{"compound": "SnTaO3", "space_group": "C2", "system": "at 600 K", "method": "r²SCAN", "lattice thermal conductivity κL [W/(m·K)]": 1.7, "κL (isotopically pure) [W/(m·K)]": 1.7, "κ_lat (grain size 100 nm) [W/(m·K)]": 1.5, "phonon thermal diffusivity Dph [mm²/s]": 0.75, "ρc_v [MJ/(m³ K)]": 2.31, "heat-capacity-weighted anharmonic linewidth-to-frequency ratio in percent": 7.1}